Computed values

* hexagonal Ni3N: r2SCAN meta-GGA average vibrational frequency of the nickel atoms 197 cm-1, average vibrational frequency of the nitrogen atoms 543 cm-1
* EuAl2Cl8 in P2/c: HSE06 hybrid DFT theoretical monolayer bandgap Eg 4.31 eV
* tetragonal BaMg2F6 in P4/mmm, No. 123: r2SCAN meta-GGA C11 137 GPa, C12 36.8 GPa, C13 66.2 GPa, C33 103 GPa, C44 20.8 GPa, C66 45.4 GPa
* monoclinic Cs2RbGaO3 in C2/m, No. 12: r2SCAN meta-GGA absolute value of the nuclear quadrupole coupling constant of gallium 35.1 MHz, position of the highest-frequency peak in the gallium NQR spectrum 17.6 MHz
* orthorhombic Ag2SiSe3 in Cmc21, No. 36: r2SCAN+rVV10 E_above_hull 40 meV per atom, atomisation energy per atom 3.50 eV per atom, crystal density 5.50 g/cm3
* orthorhombic BiAsO4 in Pmn21, No. 31: r2SCAN meta-GGA enthalpy of formation -1.39 eV per atom; vs observed: BiAsO4 (phase not stated): formation enthalpy -795.21 kJ/mol (298.15 K)
* orthorhombic Ca6IrAg5 in Cmmm, No. 65: r2SCAN meta-GGA enthalpy of formation -0.29 eV per atom
* tetragonal Ba2Au3In4Sn in P-4m2, No. 115: r2SCAN meta-GGA hyperbolic bandwidth 0.00 eV, average imaginary part of the interband relative permittivity (800–2500 nm) 37
* tetragonal Hf4PtAg in P4/mmm, No. 123: r2SCAN meta-GGA mean density of states in a window of roughly ±0.2 eV centred on EF 0.511 states/eV per atom
* orthorhombic Mg2Ag3Al in Cmmm, No. 65: r2SCAN meta-GGA perceptual lightness L* 86, CIELAB a* -1, CIELAB yellow-blue coordinate b* -7, chroma (C*ab) 7
* orthorhombic La3CuO in Pnma, No. 62: r2SCAN meta-GGA (remark: metallic, and in good metals electrons carry most of the heat) B/G 2.49, vl 3.80 km/s, transverse acoustic velocity 1.95 km/s, mean sound speed 2.18 km/s, Debye temperature θD 224 K, κL,min 0.51 W/(m K)
* monoclinic Nb2PdS6(40-1) surface in C2/m, No. 12, top layer S, then S, Nb, S and Pd: r2SCAN+rVV10 outward relaxation of surface S atoms relative to the slab center -0.68 Å
* orthorhombic Ni3Bi2 in Ibam, No. 72: r2SCAN meta-GGA average Bader volume of Ni 12.6 Å^3, average Bader volume of Bi 30.2 Å^3
* trigonal Mo4CuAl3 in P3m1, No. 156: r2SCAN meta-GGA V/N 15.1 Å³/atom
* tetragonal Na2CdSnS4 in I-4, No. 82, holes: HSE06 with spin–orbit coupling S (600 K, doping 1e+18 cm⁻³) 618 μV/K, S (600 K, doping 1e+19 cm⁻³) 422 μV/K, S (600 K, doping 1e+20 cm⁻³) 239 μV/K, S (600 K, doping 1e+21 cm⁻³) 112 μV/K
* rhombohedral Mg7InBi6 in R3, No. 146: r2SCAN+rVV10 In 5s orbital occupancy per atom 1.2, In 5s-band center vs. EF (occupied states) -5.25 eV, In 5p orbital occupancy per atom 1.7, Bi 6s orbital occupancy per atom 1.8, Bi 6s-band center vs. EF (occupied states) -10.50 eV, Bi 6p orbital occupancy per atom 4.4